Calculated properties

| Crystal | Symmetry | Method | Remark | Result |
|---|---|---|---|---|
| Mo10Nb3TiTa2 | Amm2 | MACE-MPA-0 (machine-learned potential) | - | conventional cell volume (Z = 2) 526.9 Å³ |
| Si5Ge2Sn3 | Cm | DFT-LDA | - | conventional cell volume 468.4 Å³; number of formula units Z 2; volume per atom 23.42 Å³ |
| BiAgCs2Br6 | Fm-3m | optB88-vdW | - | unit-cell volume 1484 Å³; number of formula units Z 4; volume per atom 37.09 Å³ |
| NiMnSeTe | P3m1 | PET-OMat-S (machine-learned potential) | - | cell volume 75.15 Å³; number of atoms in the cell 4 |
| TcTa2RhBi12O28 | P1 | HSE06 hybrid DFT | - | unit cell volume (44 atoms) 653.8 Å³ |
| GaInNSb | R3m | r2SCAN meta-GGA | - | unit cell volume (hexagonal axes) 260.2 Å³; number of atoms in the cell 12 |
| Zn2RuRe2P3 | Cm | r2SCAN+rVV10 | - | unit-cell volume (160 atoms) 2298 Å³; volume per atom 14.36 Å³ |
| Li9Ge4 | P6_3/mmc | DFT (PBE) | - | unit cell volume (26 atoms) 412.3 Å³ |
| In4TeS3 | Fmm2 | r2SCAN meta-GGA | - | unit-cell volume 898.4 Å³; number of formula units Z 4 |
| LuBe2N2Cl | P-6m2 | MS2 | - | volume of the conventional unit cell 67.29 Å³; number of formula units Z 1 |
| rhombohedral Bi2Se3 | - | DFT-LDA | - | cell volume (hexagonal axes) 408.7 Å³; number of atoms in the cell 15 |
| α-ZnCl2 | - | MS-B86bl | doubtful: it relaxed to a cell whose proportions differ from the given one's by over 8% | unit cell volume 367.9 Å³; number of formula units Z 4; volume per atom 30.66 Å³ |
| zinc-blende BeSe | - | MACE-MPA-0 (machine-learned potential) | - | unit-cell volume 142.1 Å³; number of formula units Z 4 |
| Al5Ag3 | Cm | HISS | - | unit cell volume 264.7 Å³; number of formula units Z 2 |
| Si2GeO6 | C222 | DFT (PBE) | - | cell volume (Z = 2) 268.1 Å³ |
| Ir7Ag | Fm-3m | DFT (PBEsol) | - | unit cell volume 457.7 Å³; number of formula units Z 4 |
| La2PtCuP2 | P-6m2 | optB86b-vdW | - | volume of the unit cell 123.8 Å³; number of formula units Z 1 |
| SiO2 | Fd-3m | rigid-ion Morse (force field) | - | cell volume 408.3 Å³; number of formula units Z 8; volume per atom 17.01 Å³ |
| SnAu2La5 | I4/mcm | DFT (PBE) | - | unit cell volume (32 atoms) 997.8 Å³; volume per atom 31.18 Å³ |
| SnGeSe4 | Cmmm | vdW-DF3-opt2 | - | volume of the conventional unit cell 309.8 Å³; number of formula units Z 2 |
| Ta8C5 | P6_3mc | r2SCAN meta-GGA | - | unit cell volume (26 atoms) 339.8 Å³ |
| NbTi | Pmmn | PET-OMat-S (machine-learned potential) | - | unit cell volume (8 atoms) 141.8 Å³; volume per atom 17.73 Å³ |
| C2HCl5 | P2_1/c | PET-OMAD-S+D3(BJ) (machine-learned potential) | - | volume of the conventional unit cell 619.1 Å³; number of atoms in the cell 32 |
| RbNa2P | R-3m | DFT-LDA | - | volume of the conventional unit cell (hexagonal axes, 12 atoms) 321.0 Å³; volume per atom 26.75 Å³ |
| Pt3Ca4 | R-3m | DFT (PBEsol) | - | unit-cell volume (hexagonal axes, Z = 3) 484.7 Å³ |
| ordered WSe1.5Te0.5 | P3m1 | rev-vdW-DF2 | - | unit-cell volume 130.4 Å³; number of atoms in the cell 6 |
| olivine Cd2GeO4 | - | r2SCAN meta-GGA | - | volume of the unit cell 385.8 Å³; number of atoms in the cell 28 |
| Co2CaSi2 | I4/mmm | PET-OMat-S (machine-learned potential) | - | cell volume V (10 atoms) 150.4 Å³; volume per atom 15.04 Å³ |
| Ge2N2O | Cmc2_1 | r2SCAN meta-GGA | - | unit cell volume 281.0 Å³; number of formula units Z 4 |
| Hf3O2 | R-3c | r2SCAN meta-GGA | - | unit cell volume (hexagonal axes) 416.1 Å³; number of formula units Z 6 |
| SnPdLi4 | Cmcm | r2SCAN meta-GGA | - | cell volume V (Z = 4) 380.9 Å³; volume per atom 15.87 Å³ |
| NbZrN2 | R-3m | DFT (PBEsol) | - | conventional cell volume (hexagonal axes) 133.1 Å³; number of atoms in the cell 12; volume per atom 11.10 Å³ |